Calculations on Zr5Si2Bi (I4/mcm) with DFT (r2SCAN) (remark: metallic, and in good metals electrons carry most of the heat) yield a Pugh ratio (K/G) of 1.71, a longitudinal acoustic velocity of 5.46 km s⁻¹, a shear sound velocity of 3.13 km s⁻¹, a mean sound speed of 3.48 km s⁻¹, a characteristic Debye temperature Θ of 378 K and a minimum lattice thermal conductivity of 0.87 W m⁻¹ K⁻¹.

With DFT (r2SCAN), we obtain for Hf2PtAl3 (R-3m) (remark: metallic, and in good metals electrons carry most of the heat) a Pugh ratio (K/G) of 1.53, a longitudinal acoustic velocity of 5.27 km s⁻¹, a shear sound velocity of 3.11 km s⁻¹, a mean sound speed of 3.45 km s⁻¹, a characteristic Debye temperature Θ of 401 K and a minimum lattice thermal conductivity of 0.97 W m⁻¹ K⁻¹.

Calculations on β-NbPt3 with DFT (r2SCAN) (remark: metallic, and in good metals electrons carry most of the heat) yield a Pugh ratio (K/G) of 2.54, a longitudinal acoustic velocity of 4.80 km s⁻¹, a shear sound velocity of 2.44 km s⁻¹, a mean sound speed of 2.73 km s⁻¹, a characteristic Debye temperature Θ of 325 K and a minimum lattice thermal conductivity of 0.86 W m⁻¹ K⁻¹.

Calculations on Pd7Al2Sn (I4/mmm) with DFT (r2SCAN) (remark: metallic, and in good metals electrons carry most of the heat) yield a Pugh ratio (K/G) of 3.28, a longitudinal acoustic velocity of 4.74 km s⁻¹, a shear sound velocity of 2.21 km s⁻¹, a mean sound speed of 2.48 km s⁻¹, a characteristic Debye temperature Θ of 293 K and a minimum lattice thermal conductivity of 0.80 W m⁻¹ K⁻¹.

With r²SCAN+U, we obtain for Ca3CoRhO6 (P-1) a Pugh ratio (K/G) of 2.25, a longitudinal acoustic velocity of 6.48 km s⁻¹, a shear sound velocity of 3.42 km s⁻¹, a mean sound speed of 3.83 km s⁻¹, a characteristic Debye temperature Θ of 500 K and a minimum lattice thermal conductivity of 1.4 W m⁻¹ K⁻¹.

With r²SCAN+rVV10, we obtain for BaSb (P-62m) a Pugh ratio (K/G) of 2.04, a longitudinal acoustic velocity of 3.22 km s⁻¹, a shear sound velocity of 1.75 km s⁻¹, a mean sound speed of 1.95 km s⁻¹, a characteristic Debye temperature Θ of 166 K and a minimum lattice thermal conductivity of 0.31 W m⁻¹ K⁻¹.

With DFT (r2SCAN), we obtain for Zr2MnCoIr2Al2 (P-4m2) (remark: metallic, and in good metals electrons carry most of the heat) a Pugh ratio (K/G) of 2.37, a longitudinal acoustic velocity of 5.21 km s⁻¹, a shear sound velocity of 2.71 km s⁻¹, a mean sound speed of 3.03 km s⁻¹, a characteristic Debye temperature Θ of 361 K and a minimum lattice thermal conductivity of 0.95 W m⁻¹ K⁻¹.

With DFT (r2SCAN), we obtain for ScRhZn (Cmcm) (remark: metallic, and in good metals electrons carry most of the heat) a Pugh ratio (K/G) of 2.77, a longitudinal acoustic velocity of 5.12 km s⁻¹, a shear sound velocity of 2.53 km s⁻¹, a mean sound speed of 2.84 km s⁻¹, a characteristic Debye temperature Θ of 332 K and a minimum lattice thermal conductivity of 0.87 W m⁻¹ K⁻¹.

Calculations on Hf2Zn3Al (Pmm2) with DFT (r2SCAN) (remark: metallic, and in good metals electrons carry most of the heat) yield a Pugh ratio (K/G) of 1.40, a longitudinal acoustic velocity of 5.01 km s⁻¹, a shear sound velocity of 3.03 km s⁻¹, a mean sound speed of 3.35 km s⁻¹, a characteristic Debye temperature Θ of 390 K and a minimum lattice thermal conductivity of 0.94 W m⁻¹ K⁻¹.

With DFT (r2SCAN), we obtain for LaRh2SnGe (P4/nmm) (remark: metallic, and in good metals electrons carry most of the heat) a Pugh ratio (K/G) of 2.93, a longitudinal acoustic velocity of 4.64 km s⁻¹, a shear sound velocity of 2.25 km s⁻¹, a mean sound speed of 2.52 km s⁻¹, a characteristic Debye temperature Θ of 277 K and a minimum lattice thermal conductivity of 0.69 W m⁻¹ K⁻¹.

Calculations on Fe6ZnP4 (Amm2) with DFT (r2SCAN) (remark: metallic, and in good metals electrons carry most of the heat) yield a Pugh ratio (K/G) of 1.70, a longitudinal acoustic velocity of 5.71 km s⁻¹, a shear sound velocity of 3.28 km s⁻¹, a mean sound speed of 3.64 km s⁻¹, a characteristic Debye temperature Θ of 476 K and a minimum lattice thermal conductivity of 1.3 W m⁻¹ K⁻¹.

With DFT (r2SCAN), we obtain for Mo2Rh3Ir3 (Amm2) (remark: metallic, and in good metals electrons carry most of the heat) a Pugh ratio (K/G) of 1.92, a longitudinal acoustic velocity of 5.97 km s⁻¹, a shear sound velocity of 3.31 km s⁻¹, a mean sound speed of 3.69 km s⁻¹, a characteristic Debye temperature Θ of 454 K and a minimum lattice thermal conductivity of 1.2 W m⁻¹ K⁻¹.

With DFT (r2SCAN), we obtain for beta-MnS (F-43m) a Pugh ratio (K/G) of 3.31, a longitudinal acoustic velocity of 4.97 km s⁻¹, a shear sound velocity of 2.31 km s⁻¹, a mean sound speed of 2.60 km s⁻¹, a characteristic Debye temperature Θ of 279 K and a minimum lattice thermal conductivity of 0.70 W m⁻¹ K⁻¹. Measurements on MnS (NaCl structure, Fm-3m) find a Debye temperature of 420 K (from elastic constants, from measured elastic constants).

Calculations on HgCdS2 (Pmn2_1) with r²SCAN+rVV10 yield a Pugh ratio (K/G) of 4.29, a longitudinal acoustic velocity of 3.63 km s⁻¹, a shear sound velocity of 1.53 km s⁻¹, a mean sound speed of 1.73 km s⁻¹, a characteristic Debye temperature Θ of 176 K and a minimum lattice thermal conductivity of 0.43 W m⁻¹ K⁻¹.

With DFT (r2SCAN), we obtain for SrP2O6 (P2_1/c) a Pugh ratio (K/G) of 1.60, a longitudinal acoustic velocity of 5.27 km s⁻¹, a shear sound velocity of 3.08 km s⁻¹, a mean sound speed of 3.41 km s⁻¹, a characteristic Debye temperature Θ of 423 K and a minimum lattice thermal conductivity of 1.1 W m⁻¹ K⁻¹.

Calculations on Na2Zn2O3 (P4_32_12) with DFT (r2SCAN) yield a Pugh ratio (K/G) of 2.65, a longitudinal acoustic velocity of 5.57 km s⁻¹, a shear sound velocity of 2.79 km s⁻¹, a mean sound speed of 3.13 km s⁻¹, a characteristic Debye temperature Θ of 400 K and a minimum lattice thermal conductivity of 1.1 W m⁻¹ K⁻¹.

With r²SCAN+rVV10, we obtain for Yb(OH)2Cl (P2_1/m) a Pugh ratio (K/G) of 1.85, a longitudinal acoustic velocity of 4.28 km s⁻¹, a shear sound velocity of 2.40 km s⁻¹, a mean sound speed of 2.67 km s⁻¹, a characteristic Debye temperature Θ of 354 K and a minimum lattice thermal conductivity of 1.0 W m⁻¹ K⁻¹.

With DFT (r2SCAN), we obtain for TiCuAg (P4/nmm) (remark: metallic, and in good metals electrons carry most of the heat) a Pugh ratio (K/G) of 2.72, a longitudinal acoustic velocity of 4.81 km s⁻¹, a shear sound velocity of 2.39 km s⁻¹, a mean sound speed of 2.68 km s⁻¹, a characteristic Debye temperature Θ of 322 K and a minimum lattice thermal conductivity of 0.87 W m⁻¹ K⁻¹.

With r²SCAN+rVV10, we obtain for Ca2CeThP4 (P2/m) a Pugh ratio (K/G) of 1.60, a longitudinal acoustic velocity of 5.30 km s⁻¹, a shear sound velocity of 3.09 km s⁻¹, a mean sound speed of 3.43 km s⁻¹, a characteristic Debye temperature Θ of 349 K and a minimum lattice thermal conductivity of 0.75 W m⁻¹ K⁻¹.

Calculations on BaZnOS (Pca2_1) with DFT (r2SCAN) yield a Pugh ratio (K/G) of 1.53, a longitudinal acoustic velocity of 4.13 km s⁻¹, a shear sound velocity of 2.44 km s⁻¹, a mean sound speed of 2.70 km s⁻¹, a characteristic Debye temperature Θ of 291 K and a minimum lattice thermal conductivity of 0.66 W m⁻¹ K⁻¹.

Calculations on NbCoZn2 (F-43m) with DFT (r2SCAN) (remark: metallic, and in good metals electrons carry most of the heat) yield a Pugh ratio (K/G) of 2.83, a longitudinal acoustic velocity of 5.11 km s⁻¹, a shear sound velocity of 2.50 km s⁻¹, a mean sound speed of 2.81 km s⁻¹, a characteristic Debye temperature Θ of 350 K and a minimum lattice thermal conductivity of 0.99 W m⁻¹ K⁻¹.

With r²SCAN+rVV10, we obtain for HgZnTe2 (Pmn2_1) a Pugh ratio (K/G) of 2.65, a longitudinal acoustic velocity of 3.18 km s⁻¹, a shear sound velocity of 1.59 km s⁻¹, a mean sound speed of 1.79 km s⁻¹, a characteristic Debye temperature Θ of 169 K and a minimum lattice thermal conductivity of 0.36 W m⁻¹ K⁻¹.

Calculations on Sr3Ti2NbO9 (P-3m1) with r²SCAN+U (remark: metallic, and in good metals electrons carry most of the heat) yield a Pugh ratio (K/G) of 1.68, a longitudinal acoustic velocity of 7.92 km s⁻¹, a shear sound velocity of 4.56 km s⁻¹, a mean sound speed of 5.07 km s⁻¹, a characteristic Debye temperature Θ of 652 K and a minimum lattice thermal conductivity of 1.8 W m⁻¹ K⁻¹.

Calculations on Sr5Ru2N7 (P-1) with DFT (r2SCAN) yield a Pugh ratio (K/G) of 2.04, a longitudinal acoustic velocity of 4.98 km s⁻¹, a shear sound velocity of 2.71 km s⁻¹, a mean sound speed of 3.02 km s⁻¹, a characteristic Debye temperature Θ of 348 K and a minimum lattice thermal conductivity of 0.87 W m⁻¹ K⁻¹.

Calculations on CaMnCoC2 (I-4m2) with DFT (r2SCAN) (remark: metallic, and in good metals electrons carry most of the heat) yield a Pugh ratio (K/G) of 1.89, a longitudinal acoustic velocity of 6.42 km s⁻¹, a shear sound velocity of 3.58 km s⁻¹, a mean sound speed of 3.98 km s⁻¹, a characteristic Debye temperature Θ of 519 K and a minimum lattice thermal conductivity of 1.4 W m⁻¹ K⁻¹.

Calculations on Cu6PS5Br (R3c) with DFT (r2SCAN) yield a Pugh ratio (K/G) of 2.41, a longitudinal acoustic velocity of 4.93 km s⁻¹, a shear sound velocity of 2.55 km s⁻¹, a mean sound speed of 2.85 km s⁻¹, a characteristic Debye temperature Θ of 328 K and a minimum lattice thermal conductivity of 0.83 W m⁻¹ K⁻¹.

Calculations on NaMnVO4 (Pnma) with r²SCAN+U yield a Pugh ratio (K/G) of 2.35, a longitudinal acoustic velocity of 6.03 km s⁻¹, a shear sound velocity of 3.14 km s⁻¹, a mean sound speed of 3.51 km s⁻¹, a characteristic Debye temperature Θ of 452 K and a minimum lattice thermal conductivity of 1.3 W m⁻¹ K⁻¹.

Calculations on Ti3Mn2Rh (P4/mmm) with DFT (r2SCAN) (remark: metallic, and in good metals electrons carry most of the heat) yield a Pugh ratio (K/G) of 2.39, a longitudinal acoustic velocity of 5.90 km s⁻¹, a shear sound velocity of 3.06 km s⁻¹, a mean sound speed of 3.42 km s⁻¹, a characteristic Debye temperature Θ of 426 K and a minimum lattice thermal conductivity of 1.2 W m⁻¹ K⁻¹.

Calculations on MgTa2N3 (P6_3/mcm) with DFT (r2SCAN) yield a Pugh ratio (K/G) of 1.34, a longitudinal acoustic velocity of 7.13 km s⁻¹, a shear sound velocity of 4.36 km s⁻¹, a mean sound speed of 4.81 km s⁻¹, a characteristic Debye temperature Θ of 660 K and a minimum lattice thermal conductivity of 1.9 W m⁻¹ K⁻¹.

Calculations on La3Ni2Sn4 (C2/m) with DFT (r2SCAN) (remark: metallic, and in good metals electrons carry most of the heat) yield a Pugh ratio (K/G) of 2.32, a longitudinal acoustic velocity of 3.91 km s⁻¹, a shear sound velocity of 2.05 km s⁻¹, a mean sound speed of 2.29 km s⁻¹, a characteristic Debye temperature Θ of 232 K and a minimum lattice thermal conductivity of 0.52 W m⁻¹ K⁻¹.

With r²SCAN+rVV10, we obtain for C18H10F12I2N2 (P-1) a Pugh ratio (K/G) of 2.36, a longitudinal acoustic velocity of 3.03 km s⁻¹, a shear sound velocity of 1.58 km s⁻¹, a mean sound speed of 1.77 km s⁻¹, a characteristic Debye temperature Θ of 232 K and a minimum lattice thermal conductivity of 0.67 W m⁻¹ K⁻¹.

Calculations on Ca4ZnO5 (I4) with DFT (r2SCAN) yield a Pugh ratio (K/G) of 1.68, a longitudinal acoustic velocity of 7.32 km s⁻¹, a shear sound velocity of 4.22 km s⁻¹, a mean sound speed of 4.68 km s⁻¹, a characteristic Debye temperature Θ of 593 K and a minimum lattice thermal conductivity of 1.6 W m⁻¹ K⁻¹.